DFT results

Within r2SCAN+rVV10, Zr₇Se₈S₆ (P3̄, no. 147) is found to have a total spin moment of 0.00 μB/formula unit.
Within r2SCAN+rVV10, BeIn₂At₄ (P2₁, no. 4) is found to have a total spin moment of 0.00 μB/formula unit.
Within GGA-PBEsol, PdMn₇ (Fm3̄m, no. 225) (remark: another spin order may be lower) is found to have a total spin moment of 1.03 μB/formula unit.
Within r2SCAN+U, Mn₃W(PO₄)₆ (R3, no. 146) is found to have a total spin moment of 3.00 μB/formula unit.